Task: estimate the r2SCAN+rVV10 result for cesium bismuth oxide (Cs4Bi2O5) in #8.
Answer: mean Bader charge (Cs) 0.82 e, mean Bader charge (Bi) 1.53 e and mean Bader charge (O) -1.27 e

Q: What does DFT-r2SCAN give for lanthanum rhodium gallium silicide (LaRh2GaSi) in #129?
A: The mean Bader charge (La) is 1.59 e, the mean Bader charge (Rh) is -1.08 e, the mean Bader charge (Ga) is 0.18 e and the mean Bader charge (Si) is 0.38 e.

Task: estimate the DFT-r2SCAN result for calcium palladium gallium germanide (CaPdGaGe2) in #119.
Answer: mean Bader charge (Ca) 1.41 e, mean Bader charge (Pd) -0.65 e, mean Bader charge (Ga) 0.25 e and mean Bader charge (Ge) -0.50 e

Q: What does r2SCAN+rVV10 give for potassium mercury titanium sulfide (K2HgTiS4) in #82?
A: The mean Bader charge (K) is 0.84 e, the mean Bader charge (Hg) is 0.59 e, the mean Bader charge (Ti) is 1.81 e and the mean Bader charge (S) is -1.02 e.

Task: estimate the DFT-r2SCAN result for K3GdB2O6 in #58.
Answer: mean Bader charge (K) 0.85 e, mean Bader charge (Gd) 2.21 e, mean Bader charge (B) 2.39 e and mean Bader charge (O) -1.59 e

Task: estimate the DFT-r2SCAN result for Mg3Pd12Cu in P4/mmm.
Answer: mean Bader charge (Mg) 1.62 e, mean Bader charge (Pd) -0.43 e and mean Bader charge (Cu) 0.32 e

Q: What does DFT-r2SCAN give for NiTa4S8 in P63/mmc?
A: The mean Bader charge (Ni) is 0.81 e, the mean Bader charge (Ta) is 1.74 e and the mean Bader charge (S) is -0.97 e.

Task: estimate the r2SCAN+U result for nickel platinum rhodium oxide (NiPtRhO6) in #163.
Answer: mean Bader charge (Ni) 1.44 e, mean Bader charge (Pt) 1.80 e, mean Bader charge (Rh) 1.79 e and mean Bader charge (O) -0.84 e

Task: estimate the DFT-r2SCAN result for lithium magnesium hydride (Li6MgH8) in #225.
Answer: mean Bader charge (Li) 0.88 e, mean Bader charge (Mg) 1.65 e and mean Bader charge (H) -0.86 e

Task: estimate the DFT-r2SCAN result for HfAgZn11 intermetallic in #12.
Answer: mean Bader charge (Hf) 1.47 e, mean Bader charge (Ag) -0.56 e and mean Bader charge (Zn) -0.08 e

Task: estimate the DFT-r2SCAN result for Ca2YPt9 intermetallic in #166.
Answer: mean Bader charge (Ca) 1.42 e, mean Bader charge (Y) 1.95 e and mean Bader charge (Pt) -0.53 e

Q: What does r2SCAN+U give for Co2V3WP6O24 in #1?
A: The mean Bader charge (Co) is 1.52 e, the mean Bader charge (V) is 2.08 e, the mean Bader charge (W) is 2.99 e, the mean Bader charge (P) is 3.90 e and the mean Bader charge (O) is -1.49 e.

Q: What does r2SCAN+rVV10 give for Sr2GeSe4 in #40?
A: The mean Bader charge (Sr) is 1.53 e, the mean Bader charge (Ge) is 1.01 e and the mean Bader charge (Se) is -1.02 e.

Task: estimate the r2SCAN+U result for strontium niobium vanadium oxide (Sr3NbV2O9) in #3.
Answer: mean Bader charge (Sr) 1.63 e, mean Bader charge (Nb) 2.80 e, mean Bader charge (V) 2.10 e and mean Bader charge (O) -1.32 e

Q: What does DFT-r2SCAN give for Y3CoSn2 in Pnma?
A: The mean Bader charge (Y) is 1.53 e, the mean Bader charge (Co) is -1.00 e and the mean Bader charge (Sn) is -1.80 e.

Task: estimate the DFT-r2SCAN result for Ca2PtCu intermetallic in #11.
Answer: mean Bader charge (Ca) 1.35 e, mean Bader charge (Pt) -1.87 e and mean Bader charge (Cu) -0.84 e

Task: estimate the r2SCAN+rVV10 result for indium thorium iodide (In3ThI7) in #8.
Answer: mean Bader charge (In) 0.65 e, mean Bader charge (Th) 2.23 e and mean Bader charge (I) -0.60 e

Q: What does DFT-r2SCAN give for V5Cr4Pd in P4/mmm?
A: The mean Bader charge (V) is 0.55 e, the mean Bader charge (Cr) is -0.42 e and the mean Bader charge (Pd) is -1.08 e.

Q: What does DFT-r2SCAN give for Nb2NiRuSn2 in I-42d?
A: The mean Bader charge (Nb) is 1.19 e, the mean Bader charge (Ni) is -1.01 e, the mean Bader charge (Ru) is -1.31 e and the mean Bader charge (Sn) is -0.03 e.

Task: estimate the DFT-r2SCAN result for barium gold nitride (Ba12Au6N) in #148.
Answer: mean Bader charge (Ba) 1.05 e, mean Bader charge (Au) -1.78 e and mean Bader charge (N) -1.89 e

Task: estimate the r2SCAN+U+rVV10 result for CuRb2Br2Cl2 in #64.
Answer: mean Bader charge (Rb) 0.86 e, mean Bader charge (Cu) 0.93 e, mean Bader charge (Br) -0.65 e and mean Bader charge (Cl) -0.67 e

Q: What does DFT-r2SCAN give for Cr2BeB2 in P4/mbm?
A: The mean Bader charge (Cr) is 0.69 e, the mean Bader charge (Be) is 1.51 e and the mean Bader charge (B) is -1.44 e.

Q: What does r2SCAN+U+rVV10 give for potassium nickel bromide (K2NiBr6) in #225?
A: The mean Bader charge (K) is 0.87 e, the mean Bader charge (Ni) is 0.92 e and the mean Bader charge (Br) is -0.44 e.

Q: What does DFT-r2SCAN give for CmS2 in #14?
A: The mean Bader charge (Cm) is 1.86 e and the mean Bader charge (S) is -0.93 e.